r²SCAN+U+rVV10 gives ZnMoCl4 in Cm a density ρ of 3.31 g/cm^3 and an energy relative to competing phases of 94 meV/atom.
r²SCAN predicts that TiNd2CeO7 in Cmc2_1 has an average volume per atom of 13.7 A^3/atom.